DFT results

- InSn$_{2}$Bi (I-42d): r2SCAN+rVV10 In 5s contribution to N(E$_{F}$) in states per eV per In atom 0.012, In 5p contribution to N(E$_{F}$) in states per eV per In atom 0.086, Sn 5s contribution to N(E$_{F}$) in states per eV per Sn atom 0.017, Sn 5p contribution to N(E$_{F}$) in states per eV per Sn atom 0.10, Bi 6s contribution to N(E$_{F}$) in states per eV per Bi atom 0.018, Bi 6p contribution to N(E$_{F}$) in states per eV per Bi atom 0.073
- RhIrPt (I4mm): r2SCAN Rh 4d contribution to N(E$_{F}$) in states per eV per Rh atom 1.47, Ir 5d contribution to N(E$_{F}$) in states per eV per Ir atom 1.49, Pt 5d contribution to N(E$_{F}$) in states per eV per Pt atom 0.89
- Co$_{2}$AlGe$_{2}$ (P-3m1): r2SCAN Co 3d contribution to N(E$_{F}$) in states per eV per Co atom 0.54, Al 3p contribution to N(E$_{F}$) in states per eV per Al atom 0.11, Ge 4s contribution to N(E$_{F}$) in states per eV per Ge atom 0.062, Ge 4p contribution to N(E$_{F}$) in states per eV per Ge atom 0.12
- La$_{2}$PtSn$_{2}$ (C2/m): r2SCAN La 5d contribution to N(E$_{F}$) in states per eV per La atom 0.95, La 4f contribution to N(E$_{F}$) in states per eV per La atom 0.086, Pt 5d contribution to N(E$_{F}$) in states per eV per Pt atom 0.20, Sn 5s contribution to N(E$_{F}$) in states per eV per Sn atom 0.024, Sn 5p contribution to N(E$_{F}$) in states per eV per Sn atom 0.29
- Mn$_{2}$Pd$_{3}$Ga (Cmmm): r2SCAN Mn 3d contribution to N(E$_{F}$) in states per eV per Mn atom 0.26, Pd 4d contribution to N(E$_{F}$) in states per eV per Pd atom 0.19, Ga 4s contribution to N(E$_{F}$) in states per eV per Ga atom 0.054, Ga 4p contribution to N(E$_{F}$) in states per eV per Ga atom 0.49
- Y$_{2}$Ni$_{3}$P (Fmmm): r2SCAN Y 4d contribution to N(E$_{F}$) in states per eV per Y atom 0.42, Ni 3d contribution to N(E$_{F}$) in states per eV per Ni atom 0.40, P 3p contribution to N(E$_{F}$) in states per eV per P atom 0.26
- Ca$_{2}$NiRhSn$_{4}$ (Amm2): r2SCAN Ca 3d contribution to N(E$_{F}$) in states per eV per Ca atom 0.25, Ni 3d contribution to N(E$_{F}$) in states per eV per Ni atom 0.42, Rh 4d contribution to N(E$_{F}$) in states per eV per Rh atom 0.42, Sn 5s contribution to N(E$_{F}$) in states per eV per Sn atom 0.074, Sn 5p contribution to N(E$_{F}$) in states per eV per Sn atom 0.30
- Rb$_{2}$TlNpSe$_{4}$ (P2/m): r2SCAN+rVV10 Tl 6s contribution to N(E$_{F}$) in states per eV per Tl atom 0.38, Tl 6p contribution to N(E$_{F}$) in states per eV per Tl atom 0.012, Np 6d contribution to N(E$_{F}$) in states per eV per Np atom 0.19, Np 5f contribution to N(E$_{F}$) in states per eV per Np atom 0.51, Se 4p contribution to N(E$_{F}$) in states per eV per Se atom 0.18
- V$_{2}$WRu$_{3}$ (P4/mmm): r2SCAN V 3d contribution to N(E$_{F}$) in states per eV per V atom 1.25, W 5d contribution to N(E$_{F}$) in states per eV per W atom 0.47, Ru 4d contribution to N(E$_{F}$) in states per eV per Ru atom 0.56
- ScPdAu (Cmcm): r2SCAN Sc 3d contribution to N(E$_{F}$) in states per eV per Sc atom 0.83, Pd 4d contribution to N(E$_{F}$) in states per eV per Pd atom 0.23, Au 5d contribution to N(E$_{F}$) in states per eV per Au atom 0.050
- Cu2O3 (Ia-3): r2SCAN Cu 3d contribution to N(E$_{F}$) in states per eV per Cu atom 0.46, O 2p contribution to N(E$_{F}$) in states per eV per O atom 0.45
- MgSn2 (R-3m): r2SCAN Sn 5s contribution to N(E$_{F}$) in states per eV per Sn atom 0.068, Sn 5p contribution to N(E$_{F}$) in states per eV per Sn atom 0.28
- Ba2Ir3InSn4 (P-4m2): r2SCAN Ba 5d contribution to N(E$_{F}$) in states per eV per Ba atom 0.59, Ir 5d contribution to N(E$_{F}$) in states per eV per Ir atom 0.86, In 5s contribution to N(E$_{F}$) in states per eV per In atom 0.057, In 5p contribution to N(E$_{F}$) in states per eV per In atom 0.25, Sn 5s contribution to N(E$_{F}$) in states per eV per Sn atom 0.038, Sn 5p contribution to N(E$_{F}$) in states per eV per Sn atom 0.53
- LaIrZnAl (R3m): r2SCAN La 5d contribution to N(E$_{F}$) in states per eV per La atom 0.67, La 4f contribution to N(E$_{F}$) in states per eV per La atom 0.072, Ir 5d contribution to N(E$_{F}$) in states per eV per Ir atom 0.35, Zn 3d contribution to N(E$_{F}$) in states per eV per Zn atom 0.011, Al 3p contribution to N(E$_{F}$) in states per eV per Al atom 0.44
- La$_{2}$MgAlSe$_{5}$ (Cmc2$_{1}$): r2SCAN+rVV10 La 5d contribution to N(E$_{F}$) in states per eV per La atom 0.44, La 4f contribution to N(E$_{F}$) in states per eV per La atom 0.17, Al 3p contribution to N(E$_{F}$) in states per eV per Al atom 0.13, Se 4p contribution to N(E$_{F}$) in states per eV per Se atom 0.024
- RaAs$_{3}$ (C2/m): r2SCAN+rVV10 Ra 6d contribution to N(E$_{F}$) in states per eV per Ra atom 0.025, As 4s contribution to N(E$_{F}$) in states per eV per As atom 0.005, As 4p contribution to N(E$_{F}$) in states per eV per As atom 0.035